Task: estimate the r²SCAN result for L12 Ni₃Ga (remark: metallic, and in good metals electrons carry most of the heat).
Answer: B/G ratio 2.24, compressional wave velocity 5.94 km s⁻¹, shear wave velocity 3.14 km s⁻¹, average elastic wave velocity v_m 3.51 km s⁻¹, θ_Debye 469 K and amorphous limit of the lattice thermal conductivity 1.4 W/m·K

Task: estimate the r²SCAN result for Ti₃Mn₂In [P4/mmm, No. 123].
Answer: unscreened plasma energy of the conduction electrons 2.69 eV, smallest principal Drude plasma energy ħω_p 1.28 eV, lowest bulk plasmon energy 14.69 eV, fraction of incident sunlight absorbed by an opaque specimen 43 %, visible light transmittance of a 10 nm film 11 % and spectral width of the indefinite-permittivity range 0.05 eV

Task: estimate the Boltzmann equation in r2SCAN result for chrysoberyl (beryllium aluminum oxide) (temperature: 300).
Answer: orientation-averaged phonon thermal conductivity at 300 K from r²SCAN Boltzmann transport calculations 28.78 W/m·K, smallest principal value of the lattice thermal conductivity tensor at 300 K from the Boltzmann transport equation with r²SCAN 20.65 W/m·K, anisotropy factor κ_lat(max)/κ_lat(min) at T = 300 K from the BTE with the r2SCAN meta-GGA 1.69, average phonon broadening relative to mode frequency at 300 K from the BTE with the r2SCAN functional 0.63 % and off-diagonal fraction κ_OD/κ_L at 300 K (BTE, r2SCAN) 2.56 %
When it is measured, the thermal conductivity is 0.23 W/(cm K) (olivine, single crystal).

Q: What does PET-OMat-S (machine-learned potential) give for Y₁₀PN [P2/m, No. 10] ((001) in-plane biaxial strain of +1%)?
A: The lowest optical-branch frequency at the BZ center (negative for an imaginary mode) is 35.84 cm-1.

Task: estimate the HSE result for C12H19BiN2O4S [Pc].
Answer: calculated minimum vertical gap between the valence and conduction bands 5.17 eV, calculated E_g (with SOC) 4.74 eV and calculated E_g^dir (with SOC) 4.80 eV

Task: estimate the rVV10 result for GeSiS3 [P21/c].
Answer: calculated lowest direct bandgap 1.970 eV

Q: What does r²SCAN give for a defect pair of a silicon monovacancy and zirconium on the silicon site in α-quartz silicon dioxide (remark: Zr_Si–v_Si(-2) can rearrange into a lower defect; Zr_Si–v_Si(-2) may not be converged; Zr_Si–v_Si can rearrange into a lower defect)?
A: The metastable (2-/3-) level relative to the valence band maximum is 5.00 eV.

Q: What does r²SCAN give for Al₂IrO₆ [P4₂/mnm, No. 136]?
A: The formation energy per atom is -2.13 eV per atom.

Task: estimate the r²SCAN result for Li₂SO₄·H₂O [P2₁, No. 4] (remark: signs depend on the cell's orientation).
Answer: piezoelectric coefficient e34 0.14 C/m² and piezoelectric coefficient e36 -0.02 C/m²

Q: What does r²SCAN give for Sc₄InB₂S [P6̄m2, No. 187]?
A: The formation energy per atom is -0.75 eV per atom.

Task: estimate the r2SCAN+SOC result for Fe₅IrSi₂ [P4̄m2, No. 115].
Answer: orbital moment μ_L of Ir with magnetisation parallel to [110] 0.000 Bohr magnetons

Task: estimate the r2SCAN+U result for Li₂VCl₄ [Cmmm, No. 65].
Answer: largest spin magnetic moment in an atom-centered sphere 2.49 Bohr magnetons

Q: What does r2SCAN+rVV10 give for tetragonal barium trisulfide (001)/monoclinic strontium metasilicate (101̄)?
A: The interfacial work of separation is 0.724 J/m^2, the shortest interfacial contact distance is 2.78 Å and the interfacial dipole energy is 1.53 eV.

Q: What does rev-vdW-DF2 give for HfSnS₂Te₂ [Imma, No. 74]?
A: The atomic volume is 28.1 Å³/atom.

Q: What does r2SCAN+rVV10 with HSE06 band edges give for magnesium on the lanthanum site in BaLaAgSe₂S [Cmcm, No. 63] (remark: further charges may be stable)?
A: The number of unpaired spins in charge state 0 is 1 and the number of unpaired spins in charge state -1 is 0.00.

Q: What does MS2 give for SbTiO₃ [R3m, No. 160]?
A: The density of states N(E) averaged over approximately E_F ± 0.2 eV is 0.727 states/eV per atom, the spin polarisation near the Fermi level is 98.92 % and the highest spin magnetic moment among all atomic sites is 0.892 Bohr magnetons.

Task: estimate the HSE06+SOC result for holes in Sr3SeS2 [Immm].
Answer: Seebeck coefficient at 600 K and a carrier concentration of 1e+18 cm⁻³ 612 μV/K, Seebeck coefficient at 600 K and a carrier concentration of 1e+19 cm⁻³ 415 μV/K, Seebeck coefficient at 600 K and a carrier concentration of 1e+20 cm⁻³ 230 μV/K and Seebeck coefficient at 600 K and a carrier concentration of 1e+21 cm⁻³ 99 μV/K

Task: estimate the r²SCAN result for a (011)-oriented surface of CaRhO₃ [Cmcm, No. 63].
Answer: r2SCAN-calculated hydrogen adsorption energy ΔE_H -1.94 eV, r²SCAN adsorption energy of CH₃ -0.78 eV and atomic hydrogen adsorption energy minus CH₃ adsorption energy from the r²SCAN meta-GGA -1.16 eV

Q: What does r²SCAN give for IrCu₂ [P3̄m1, No. 164]?
A: The DOS at E_F with SOC is 0.79 per eV per atom and the cohesive energy including spin-orbit coupling is 4.68 eV per atom.

Q: What does r2SCAN+rVV10 give for CsRb₂TlCl₆ [R3̄, No. 148]?
A: The E_hull is 57 meV per atom, the energy of cohesion is 3.05 eV per atom, the density ρ is 3.37 g/cm3 and the ΔE_f with SOC is -1.773 eV per atom.

Task: estimate the r2SCAN+rVV10 result for Ta₂NiS₄ [P3̄m1, No. 164].
Answer: PDOS(E_F) of nickel 3d orbitals per eV per atom of Ni 0.40, PDOS(E_F) of tantalum 5d orbitals per eV per atom of Ta 0.28 and PDOS(E_F) of sulfur 3p orbitals per eV per atom of S 0.060

Task: estimate the r2SCAN+D3(BJ) result for W₄Te₇S [Pm, No. 6].
Answer: shortest W–neighbor distance in the first coordination shell 2.511 Å and maximum first-shell bond length around tungsten 2.909 Å

Task: estimate the r2SCAN+rVV10 result for C₂₄H₂₂Cl₂CoN₆O₂ [P1̄, No. 2].
Answer: first-neighbor distance r(N–H) 1.02 Å, first-neighbor distance r(C–H) 1.08 Å, first-neighbor distance r(C–O) 1.23 Å, first-neighbor distance r(C–N) 1.33 Å, distance between nearest carbon atoms 1.38 Å and first-neighbor distance r(Co–N) 2.18 Å

Q: What does r²SCAN give for Sr₂CaNpO₆ [P2₁/c, No. 14]?
A: The elastic constant C46 is -4.9 GPa.

Q: What does r2SCAN+rVV10 give for PuS₂Cl₂ [C2/m, No. 12]?
A: The formation energy per atom is -1.66 eV per atom.

Task: estimate the r²SCAN result for AuSn [Cmcm, No. 63].
Answer: PDOS(E_F) of gold 5d orbitals per eV per atom of Au 0.11, PDOS(E_F) of tin 5s orbitals per eV per atom of Sn 0.12 and PDOS(E_F) of tin 5p orbitals per eV per atom of Sn 0.50

Task: estimate the r2SCAN+rVV10 result for Al(OH)₂Cl·2H₂O [C2/c, No. 15].
Answer: mean on-site force constant Φ_ii of Al 373 N/m, mean on-site force constant Φ_ii of O 540 N/m, mean on-site force constant Φ_ii of H 269 N/m and mean on-site force constant Φ_ii of Cl 42 N/m

Q: What does r2SCAN+rVV10 give for KCmNb6Cl18 [R3]?
A: The formation energy per atom is -1.83 eV per atom.

Task: estimate the r2SCAN shifted to the HSE06 gap result for Ca₂InF₇ [P2₁/c, No. 14].
Answer: photon energy at which the direct absorption coefficient reaches 1 μm⁻¹ 7.65 eV, calculated onset–gap separation (E_onset − E_gap) 0.08 eV, photon energy at which the direct absorption coefficient reaches 10 μm⁻¹ 8.33 eV, direct absorption coefficient at 589 nm 0.00 per μm and limiting efficiency of a 0.5-micrometre-thick solar cell based on the direct absorption spectrum 0.0 %

Task: estimate the r²SCAN result for CdSiAsP [I2₁2₁2₁, No. 24].
Answer: density ρ 4.55 g/cm3, energy above the convex hull of competing phases 6 meV per atom and energy of cohesion 3.24 eV per atom

Task: estimate the r²SCAN result for MoPt₄ [I4/m, No. 87] ((001) in-plane biaxial strain of +0.5%).
Answer: density of states N(E) averaged over approximately E_F ± 0.2 eV 0.875 states/eV per atom, E_strain 0.869 meV per atom and average in-plane stress (σ_xx + σ_yy)/2 (tensile > 0) 1.823 GPa

Task: estimate the r2SCAN+rVV10 with HSE06 band edges result for a rhombohedral Ba₂NF (0001)/rhombohedral Sb₂TeSe₂ (0001) heterostructure.
Answer: conduction-band offset (Ba₂NF minus Sb₂TeSe₂) 1.70 eV